{"compound": "SnS2", "space_group": "No. 166", "system": "substitutional Al on the Sn site (AlSn), site 6c at 0 0 0.44", "method": "r2SCAN+rVV10 with HSE06 band edges", "emission linewidth at 300 K for electron capture by the 0 charge state [eV]": 0.43}
{"compound": "RhSF", "space_group": "No. 156", "system": "vacancy on the S sublattice (VS)", "method": "r2SCAN+rVV10 with HSE06 band edges", "remark": "further charges may be stable", "free-to-bound emission linewidth at 300 K (hole capture in charge state -1) [eV]": 0.30}